{"compound": "Cs2SnF2Br4", "space_group": "C2/m", "method": "vdW-DF-cx", "cell volume V [Å³]": 570.7, "number of formula units Z": 2, "volume per atom [Å³]": 31.71}
{"compound": "AgHgRu2O7", "space_group": "Imma", "method": "DFT-r2SCAN", "conventional cell volume (Z = 4) [Å³]": 523.6, "volume per atom [Å³]": 11.90}
{"compound": "GaAl2BP4", "space_group": "Pmm2", "method": "GFN1-xTB (tight binding)", "volume of the conventional unit cell (Z = 1) [Å³]": 153.0}
{"compound": "oxygen", "space_group": "P4_2/mnm", "method": "rVV10", "volume of the unit cell (4 atoms) [Å³]": 69.87}
{"compound": "ZrNbCN", "space_group": "P4/mmm", "method": "DFT-r2SCAN", "conventional cell volume [Å³]": 46.81, "number of atoms in the cell": 4}
{"compound": "AcTaO4", "space_group": "Cmc2_1", "method": "DFT-r2SCAN", "conventional cell volume (Z = 4) [Å³]": 341.8}
{"compound": "SnIn2ZrO6", "space_group": "R32", "method": "DFT-PBE", "unit cell volume (hexagonal axes) [Å³]": 417.0, "number of atoms in the cell": 30, "volume per atom [Å³]": 13.90}
{"compound": "Y8GaSb3Te4", "space_group": "R-3m", "method": "DFT-PBEsol", "unit cell volume (hexagonal axes, Z = 3) [Å³]": 1349}
{"compound": "Pb6SSe2Te3", "space_group": "C2/m", "method": "LAK", "volume of the unit cell (Z = 2) [Å³]": 808.9}
{"compound": "SnSiTe3", "space_group": "P-31m", "method": "rVV10", "unit cell volume (10 atoms) [Å³]": 324.7}
{"compound": "InGaAlN3", "space_group": "Cm", "method": "DFT-PBE", "volume of the conventional unit cell [Å³]": 303.6, "number of atoms in the cell": 24}
{"compound": "ordered WSe1.25Te0.75", "space_group": "Pm", "method": "rev-vdW-DF2", "unit-cell volume [Å³]": 270.7, "number of atoms in the cell": 12}
{"compound": "Y2CuB2", "space_group": "Cmmm", "method": "DFT-r2SCAN", "volume of the conventional unit cell [Å³]": 160.6, "number of formula units Z": 2}
{"compound": "double perovskite Sr2MgUO6", "method": "DFT-r2SCAN", "cell volume (Z = 2) [Å³]": 275.8}
{"compound": "Ge3Se2I2", "space_group": "R-3m", "method": "r2SCAN+rVV10", "unit cell volume (hexagonal axes, Z = 3) [Å³]": 572.0}
{"compound": "CdGe2Br6", "space_group": "P-3m1", "method": "rVV10", "cell volume V (Z = 1) [Å³]": 268.6}
{"compound": "Sc2YGa3N6", "space_group": "Cm", "method": "MACE-MPA-0 (machine-learned potential)", "volume of the unit cell [Å³]": 283.8, "number of atoms in the cell": 24, "volume per atom [Å³]": 11.82}
{"compound": "MgSn4Te5", "space_group": "C2/m", "method": "r2SCAN+rVV10", "unit cell volume (20 atoms) [Å³]": 615.2}
{"compound": "C9H10O3", "space_group": "P2_1", "method": "r2SCAN+rVV10", "volume of the unit cell (Z = 2) [Å³]": 394.7, "volume per atom [Å³]": 8.970}
{"compound": "CaBi2F8", "space_group": "I4/mmm", "method": "DFT-r2SCAN", "unit cell volume (Z = 2) [Å³]": 346.3}
{"compound": "LaPtSi", "space_group": "I4_1md", "method": "HSE12", "unit cell volume [Å³]": 264.7, "number of formula units Z": 4}
{"compound": "ZnSnBr6", "space_group": "R-3", "method": "DFT-PBEsol", "unit cell volume (hexagonal axes, 24 atoms) [Å³]": 655.4}
{"compound": "HfPbSi2O8", "space_group": "I-4m2", "method": "DFT-PBEsol", "volume of the conventional unit cell (Z = 2) [Å³]": 269.5, "volume per atom [Å³]": 11.23}
{"compound": "CZSiS", "space_group": "I-42m", "method": "r2SCAN+rVV10", "unit cell volume [Å³]": 565.8, "number of atoms in the cell": 32, "volume per atom [Å³]": 17.68}
{"compound": "Rb2Pd(IO3)6", "space_group": "R-3", "method": "DFT-r2SCAN", "cell volume V (hexagonal axes, 81 atoms) [Å³]": 1298}
{"compound": "Ta2TiNb12", "space_group": "I4/m", "method": "r2SCAN+SOC", "conventional cell volume [Å³]": 538.2, "number of atoms in the cell": 30}
{"compound": "stannic selenide", "space_group": "Pa-3", "method": "DFT-r2SCAN", "conventional cell volume (Z = 4) [Å³]": 300.8, "volume per atom [Å³]": 25.07}
{"compound": "Ti2C", "space_group": "R-3m", "method": "DFT-PBE", "unit cell volume (hexagonal axes, 9 atoms) [Å³]": 119.2}
{"compound": "CaZnSi", "space_group": "Pnma", "method": "LAK", "cell volume V [Å³]": 240.4, "number of formula units Z": 4}
{"compound": "LuTaO4", "space_group": "I-4m2", "method": "MACE-MPA-0 (machine-learned potential)", "volume of the conventional unit cell (Z = 2) [Å³]": 173.4}
{"compound": "copper magnesium tin sulfide", "space_group": "I-42m", "method": "DFT-r2SCAN", "volume of the conventional unit cell [Å³]": 329.8, "number of atoms in the cell": 16}
{"compound": "Sr2PVO6", "space_group": "P4/mmm", "method": "MACE-MPA-0 (machine-learned potential)", "unit cell volume [Å³]": 114.9, "number of formula units Z": 1}